First-principles data

With r2SCAN+rVV10, we obtain for CrPSe₃S [C2/m, monoclinic] a layer net moment of 3 μB per formula unit, a layer thickness between outermost nuclei of 3.93 Å, a layer spacing in the crystal of 6.40 Å and a shortest contact between layers of 3.70 Å.
Calculations on VO2F [Pbcm] with r2SCAN+rVV10 shifted to the HSE06 gap yield a refractive index at long wavelengths of 1.95, an electronic permittivity of 3.81, a refractive index at 589 nm of 2.01, a birefringence at long wavelengths of 0.214, a birefringence at 589 nm of 0.229 and a Abbe number of 21.
With r2SCAN, we obtain for strontium palladium oxide (SrPd₄O₈) [R3̄m, rhombohedral] a nearest neighbours (Pd–O) of 2.02 Å and a nearest neighbours (Sr–O) of 2.54 Å.
Calculations on electrons as charge carriers in ordered ZnTe₀.₁₂₅Se₀.₈₇₅ [F4̄3m, cubic] with r2SCAN with spin–orbit coupling yield a Seebeck coefficient at 300 K (doping 1e+18 per cm³) of -233 μV/K, a Seebeck coefficient at 300 K (doping 1e+19 per cm³) of -82 μV/K and a Seebeck coefficient at 300 K (doping 1e+20 per cm³) of -23 μV/K.
Calculations on LaYRu2Si2 [P4mm] with rev-vdW-DF2 yield a volume of 20 Å³ per atom.
Calculations on thorium titanium nitride (Th₂TiN₄) [Cmce, orthorhombic] with r2SCAN yield an energy of formation of -1.8 eV per atom.
Calculations on the Ca-Y-Pd compound CaYPd₄ [F4̄3m, cubic] with r2SCAN yield a colour CIELAB (L*) of 79, a colour CIELAB (a*) of 2, a colour CIELAB (b*) of 2 and a colour CIELAB (C*) of 2.
Calculations on ZrOTe [P4/nmm] (at 300 K) with r2SCAN+rVV10 yield a lattice thermal conductivity within one 100 nm grain (a) of 8.3 W/(m K), a lattice thermal conductivity within one 100 nm grain (b) of 8.3 W/(m K) and a lattice thermal conductivity within one 100 nm grain (c) of 0.57 W/(m K).
With r2SCAN, we obtain for ordered Mg₀.₂₅Cd₀.₇₅S₀.₇₅Te₀.₂₅ [P3m1, trigonal] a hole mass (harmonic mean over directions) of 0.360 m_e.
With r2SCAN, we obtain for SrYRh4 [F-43m] a field gradient Vzz (Sr) of 0.00 ×10²¹ V/m², a field gradient Vzz (Y) of 0.00 ×10²¹ V/m², a field gradient Vzz (Rh) of -3.86 ×10²¹ V/m² and a field gradient's asymmetry (Rh) of 0.00.
With r2SCAN+rVV10, we obtain for Zn₅CdS₄Se₂ [P3m1, trigonal] a calculated smallest direct gap of 1.268 eV.
With HSE06, we obtain for CaSrOTe [P4/nmm, tetragonal] a calculated band gap of 2.7 eV.
Calculations on C₅H₇BrO₂Pd [P1̄, triclinic] with HSE06 yield a calculated band gap of 3.7 eV.
With r2SCAN+U, we obtain for Al₂MnTeO₈ [Cmmm, orthorhombic] a volume of 10 Å³ per atom.
With r2SCAN, we obtain for the Ce-Os compound CeOs₂ [Fd3̄m, cubic] a plasma frequency of 2.20 eV, a rms Fermi velocity of 1.93 ×10⁵ m/s and a resistivity times mean free path of 22.5 ×10⁻¹⁶ Ω m².
With PBEsol, we obtain for InRb₂CsBr₂Cl₂ [P2/m, monoclinic] an energy of formation of -1.6 eV per atom.
Calculations on the V-Fe-Ir compound V₂FeIr [Pmmm, orthorhombic] with r2SCAN (remark: the magnetic order is undecided) yield a largest atomic moment of 2.93 μB, a magnetisation of 0.62 T, a size of the spin polarisation at Fermi level of 3 % and a lead of parallel spins over the best other order of 0.0 meV per magnetic atom.
Calculations on O3-NiLiO₂ with r2SCAN yield a volume of 8 Å³ per atom.
With r2SCAN+rVV10, we obtain for YKGeCl₆ [P3̄1c, trigonal] an energy of formation of -2.0 eV per atom.
With r2SCAN, we obtain for the (0001) surface plane of nickel rhodium fluoride (NiRhF₆) [R3̄, rhombohedral] (outermost layer 3 F, subsurface Rh) a work function of 8.9 eV.
Calculations on the Ag-Au-Zn compound Ag₂Au₄Zn₉ [P3̄m1, trigonal] with r2SCAN yield a width of hyperbolic range of 0.00 eV and a mean interband ε2 from 800 to 2500 nm of 37.
Calculations on copper(111) [Fm3̄m] deposited on magnesium bromide (0001) [P3̄m1] with r2SCAN+rVV10 yield a shortest distance across of 3.16 Å and an interface dipole of 0.853 eV.
Calculations on cadmium indium chromium sulfide (Cd₃InCr₈S₁₆) [R3m, rhombohedral] with r2SCAN yield a band centre from the Fermi level (filled shells, Cr 3d) of -3.52 eV, an electrons per atom (filled shells, S 3p) of 4.8 and a band centre from the Fermi level (filled shells, S 3p) of -4.44 eV.
Calculations on cobalt sulfide (CoS) [P6₃/m, hexagonal] with r2SCAN yield a shear modulus of 25.4 GPa, a Young's modulus of 57.1 GPa, a Poisson ratio of 0.13, a density of 4.06 g/cm³, a hydrostatic bulk modulus of 25.4 GPa and a universal anisotropy index of 0.04. Measurements on CoS (amorphous) find a density of 5.45 g/cm³.